Computed values

1. Co4Pt3Pd in P4/mmm, Ga substituting for Co (next to 4 Co, 4 Pd and 4 Pt), 25% Ga: DFT (PBEsol) lattice parameter a 2.706 Å, cell parameter along the c axis 14.49 Å, mean dopant–neighbour distance over the 12 closest atoms 2.669 Å, relative change in mean atomic volume 2.877 %